Computed values

formula & symmetry & method & result \\
\hline
triclinic C9H19Cl2N3O5Pt & P-1, triclinic & r2SCAN+rVV10 & E above hull 198 meV per atom; E_coh per atom 4.33 eV atom⁻¹; D_calc 2.33 g/cc; formation enthalpy with spin-orbit coupling -0.453 eV atom⁻¹ \\
C12H8O4 & P-1 & r2SCAN+rVV10 & E above hull 192 meV per atom; E_coh per atom 5.45 eV atom⁻¹; D_calc 1.43 g/cc \\
tetragonal Cu1 Li3 N2 Sr1 & I41md, tetragonal & r2SCAN & E above hull 18 meV per atom; E_coh per atom 3.35 eV atom⁻¹; D_calc 3.52 g/cc \\
rhombohedral Ni3 O24 P6 Sn2 V1 & R3, rhombohedral & r2SCAN+U & E above hull 107 meV per atom; D_calc 3.97 g/cc; formation enthalpy with spin-orbit coupling -2.125 eV atom⁻¹ \\